[r²SCAN+rVV10] amorphous Hf60Zr28Al12 oxide (remark: a learned potential made the glass): vibrational entropy at 300 K = 2.32 k_B per atom, zero-point energy = 69.9 meV/atom
[DFT (r2SCAN)] rhombohedral Y2MnAl3 (space group R-3m): energy above hull = 0.0 meV/atom, cohesive energy = 4.21 eV/atom, states at Fermi level = 0.52 per eV per atom, unenhanced Sommerfeld coefficient = 7.44 mJ/(mol K²), density = 4.32 g/cm³